Calculated properties

crystal & symmetry & system & theory & result \\
\hline
TaV₂Ga₂ & C2/m & - & r²SCAN & interband ε2 (3 eV) 20; interband ε2 (5 eV) 11 \\
Rb3NaTiO4 & P21/c & (100) surface, ending in Rb over O, from the bulk band edges & r²SCAN & surface electron affinity -0.6 eV \\